DFT results

With r2SCAN+rVV10, we obtain for rhombohedral Sb2Te3 (R-3m) an entropy of lattice vibrations at 50 K of 48.0 J/(mol K), an entropy of lattice vibrations at 100 K of 112.5 J/(mol K), an entropy of lattice vibrations at 200 K of 192.5 J/(mol K), an entropy of lattice vibrations at 298 K of 241.0 J/(mol K), an entropy of lattice vibrations at 600 K of 327.5 J/(mol K) and an entropy of lattice vibrations at 1000 K of 391.0 J/(mol K). Measurements on it find a standard entropy of 58.4 cal/(mol K) (298 K).
Calculations on CrMn₅ intermetallic (Amm2, No. 38) with PBEsol+DMFT yield a γ of 31.674 mJ/(mol K²).